In₄PSb₃ [R3m] by DFT (PBEsol) -> unit cell volume (hexagonal axes) 773.9 Å³, number of atoms in the cell 24, volume per atom 32.25 Å³
rhombohedral Bi₂Te₃ [R3̄m] by GFN1-xTB (tight binding) -> cell volume (hexagonal axes) 453.4 Å³, number of atoms in the cell 15, volume per atom 30.23 Å³
Co₃TlO₆ [C2/m] by r2SCAN+U -> conventional cell volume 221.2 Å³, number of formula units Z 2
GaFeMn [Pnma] by SevenNet-l3i5 (machine-learned potential) -> conventional cell volume 151.8 Å³, number of atoms in the cell 12
D88 Mo₅Si₃ by DFT (PBE) -> volume of the unit cell 233.1 Å³, number of atoms in the cell 16, volume per atom 14.57 Å³
PbCO2Cl [C2/m] by DFT (PBEsol) -> unit cell volume 321.5 Å³, number of atoms in the cell 20
BeAl2Sn2N4 [P21] by r2SCAN+rVV10 -> volume of the unit cell 231.3 Å³, number of atoms in the cell 18
KLiF2 [R-3m] by SCAN+rVV10 -> conventional cell volume (hexagonal axes) 234.4 Å³, number of formula units Z 3, volume per atom 19.53 Å³
CaBe2P2 [P-3m1] by DFT (PBEsol) -> unit-cell volume 78.24 Å³, number of atoms in the cell 5
V₂BaAs₂ [I4/mmm] by DFT (PBEsol) -> conventional cell volume 203.5 Å³, number of formula units Z 2
InAgAs2 [P-1] by DFT (PBEsol) -> unit cell volume 86.85 Å³, number of formula units Z 1
alpha-NaS [P6̄2m] by PET-OMAD-S (machine-learned potential) -> unit cell volume (12 atoms) 265.8 Å³
Sn₂CdO₅ [Cmcm] by DFT (PBE) -> cell volume V (32 atoms) 470.9 Å³
Mn₄Nb₂GeSi [P4/mmm] by DFT (r2SCAN) (remark: doubtful: it relaxed to a cell whose proportions differ from the given one's by over 8%) -> unit cell volume 120.8 Å³, number of formula units Z 1
TiZrO₄ [Cmmm] by DFT (PBEsol) -> volume of the unit cell 137.9 Å³, number of atoms in the cell 12
Ni₇Si₄ [P6̄m2] by DFT (PBE) -> unit-cell volume 127.2 Å³, number of atoms in the cell 11
Hf4Bi3Sb5 [Fmm2] by DFT (r2SCAN) -> unit cell volume (48 atoms) 1211 Å³
AgRhMg₆ [I4/mmm] by PET-OMat-S (machine-learned potential) -> volume of the conventional unit cell 311.5 Å³, number of atoms in the cell 16, volume per atom 19.47 Å³
NiAg₂Ir [I4/mmm] by DFT (r2SCAN) -> cell volume (8 atoms) 119.3 Å³
C10H10O4Se2 [P-1] by HSE06+D3 -> conventional cell volume 273.7 Å³, number of atoms in the cell 26
Pb₂ZnBa [I4/mmm] by DFT (PBEsol) -> unit cell volume (Z = 4) 458.2 Å³
Ni₂SrSi [Pmmn] by DFT (r2SCAN) -> unit cell volume (8 atoms) 146.7 Å³
Hf₂N₂Se [Immm] by PET-MAD-S 1.6 (machine-learned potential) -> volume of the unit cell (Z = 2) 175.0 Å³
Pd₂SrAs₂ [Fmmm] by DFT (PBEsol) -> cell volume V (20 atoms) 388.6 Å³
NbSn₃N [Pm3̄m] by DFT (r2SCAN) -> cell volume (5 atoms) 96.37 Å³
tungstenite (WS₂) [P6₃/mmc] by r2SCAN+rVV10 -> unit cell volume 108.8 Å³, number of formula units Z 2
Ge4TeSSe6 [P3m1] by rVV10 -> volume of the conventional unit cell 287.5 Å³, number of formula units Z 1
Cu₂TiZrSi₄ [P4mm] by HSE03 -> cell volume V 116.2 Å³, number of formula units Z 1
NbNiP₂ [P6₃/mmc] by DFT (r2SCAN) -> volume of the unit cell 112.2 Å³, number of atoms in the cell 8, volume per atom 14.02 Å³
SnIn₂MgN₄ [Pmm2] by DFT (PBEsol) -> volume of the unit cell 112.5 Å³, number of formula units Z 1
Zn₃CuLa₂ [Fmmm] by DFT (r2SCAN) -> unit cell volume 1061 Å³, number of atoms in the cell 48
CdMg₂Se₃ [Cc] by DFT (r2SCAN) -> cell volume (24 atoms) 647.8 Å³